Calculated properties

Formula & Space group & Method & Absorption of a small sphere in water (400 to 700 nm) [μm²/μm³] & Absorption of a small sphere in water (700 to 1350 nm) [μm²/μm³] \\
\hline
Mg2Pd6H & Fm-3m & r2SCAN & 17 & 6.7 \\
SrPd2InSn & P21/m, No. 11 & r2SCAN & 36 & 4.5 \\
Mg5Ni & Pmma, No. 51 & r2SCAN & 9.9 & 2.9 \\
ZnIn5 & P-6m2, No. 187 & r2SCAN & 2.6 & 0.74 \\
Sr2Pd4Ga3Sn & P-4m2 & r2SCAN & 35 & 3.6 \\
Sr2IrGe & Amm2, No. 38 & r2SCAN & 19 & 5.3 \\
Y4IrPd3 & P4/mmm, No. 123 & r2SCAN & 29 & 7.2 \\
Mg2Pd4GaSn & R-3m, No. 166 & r2SCAN & 35 & 1.8 \\
Ba4Ag2N & I4/mmm, No. 139 & r2SCAN & 25 & 16 \\
Sr2Ca3Pt2 & C2/m, No. 12 & r2SCAN & 39 & 6.9 \\
PdAu & P2/m, No. 10 & r2SCAN & 19 & 5.1 \\
La2Os2Ge2C & C2/m & r2SCAN & 12 & 5.6 \\
HfRe2 & P63/mmc, No. 194 & r2SCAN & 11 & 3.4 \\
ZrTi2AgN & P4/mmm, No. 123 & r2SCAN & 16 & 4.7 \\
La3Mg3Pt2Cu & P-62m, No. 189 & r2SCAN & 25 & 5.1 \\
Au8Ga2Sn & C2/m & r2SCAN & 17 & 2.8 \\
Ca3Zn2Sn7 & P2/m & r2SCAN & 14 & 3.3 \\
BiCoSe2 & R-3m, No. 166 & r2SCAN & 17 & 5.7 \\
Ni3AgZn4 & R-3m, No. 166 & r2SCAN & 23 & 5.7 \\
Ta3Ru5 & Cmmm, No. 65 & r2SCAN & 6.9 & 3.9 \\
Zr2RuCu & P4/mmm, No. 123 & r2SCAN & 15 & 5.6 \\
Ca3Pt4As4 & Pmmm, No. 47 & r2SCAN & 18 & 7.2 \\
Sc6FeGa2 & P-62m, No. 189 & r2SCAN & 19 & 6.8 \\
SrMg2Ir2 & I4/mmm, No. 139 & r2SCAN & 12 & 3.6 \\
YMg2Pd4Zn & R-3m, No. 166 & r2SCAN & 28 & 4.8 \\
Pd6GaTe & P4/mmm, No. 123 & r2SCAN & 13 & 2.9 \\
NbAl & P21/m, No. 11 & r2SCAN & 11 & 4.8 \\
Zr2Ta3Ru & P63/mmc, No. 194 & r2SCAN & 14 & 3.2 \\
Sr2In3Sn2 & C2/m & r2SCAN & 17 & 4.8 \\
MnFeIrAl & F-43m, No. 216 & r2SCAN & 11 & 5.3 \\
Ca2Ag15In2 & R-3m & r2SCAN & 33 & 1.7 \\
SnTaSe2 & C2 & r2SCAN & 21 & 7.3 \\